Computed values

At the DFT-r2SCAN level, K2CrAs2 in Cmcm, orthorhombic shows a total magnetic moment per formula unit of 0.00 μB.

At the optPBE-vdW level, Rh5Ni in P-3m1, trigonal (remark: another spin order may be lower) shows a total magnetic moment per formula unit of 0.72 μB.

At the DFT-r2SCAN level, NiB in Cmcm shows a total magnetic moment per formula unit of 0.00 μB.

At the DFT-r2SCAN level, TaWSi4 in C2/m, monoclinic shows a total magnetic moment per formula unit of 0.00 μB.

At the DFT-PBE level, Sr2FeTaO6 in I4/m shows a total magnetic moment per formula unit of 0.00 μB.

According to DFT-PBE, BaPbRu2O6 in Imm2, orthorhombic (remark: another spin order may be lower) has a total magnetic moment per formula unit of 3.81 μB.

According to DFT-r2SCAN, Li7Mg4N5 in R-3m, rhombohedral has a total magnetic moment per formula unit of 0.00 μB.

According to HSEsol, Mg2InO(OH)3 in P2_1/m, monoclinic has a total magnetic moment per formula unit of 0.00 μB.

According to r2SCAN+rVV10, LiSCN in Pnma has a total magnetic moment per formula unit of 0.00 μB.

At the DFT-r2SCAN level, Rb2MnSnS4 in I-42m, tetragonal shows a total magnetic moment per formula unit of 0.00 μB.

At the r2SCAN+rVV10 level, Mo2SeS3 in P3m1, trigonal shows a total magnetic moment per formula unit of 0.00 μB.

According to DFT-r2SCAN, SrW5Si in I4/mmm has a total magnetic moment per formula unit of 0.00 μB.